DFT results

FePO4·H2O (space group C2/c), at 600 K | r2SCAN+U | cubic-to-harmonic force ratio in percent at classical thermal displacements: 21 | four-phonon percentage of the total scattering rate of heat-carrying phonons: 26 | percentage of lattice thermal conductivity from wave-like tunnelling: 26
MnPtS4 (space group C2/m), at 300 K | r2SCAN+rVV10 | cubic-to-harmonic force ratio in percent at classical thermal displacements: 15 | four-phonon percentage of the total scattering rate of heat-carrying phonons: 7 | percentage of lattice thermal conductivity from wave-like tunnelling: 0.00
LaZnPO (space group P4/nmm), at 300 K | r²SCAN | cubic-to-harmonic force ratio in percent at classical thermal displacements: 17 | four-phonon percentage of the total scattering rate of heat-carrying phonons: 7 | percentage of lattice thermal conductivity from wave-like tunnelling: 2
NiAs2O6 (space group P-31m), temperature: 600 K | r2SCAN+U | cubic-to-harmonic force ratio in percent at classical thermal displacements: 14 | four-phonon percentage of the total scattering rate of heat-carrying phonons: 8 | percentage of lattice thermal conductivity from wave-like tunnelling: 4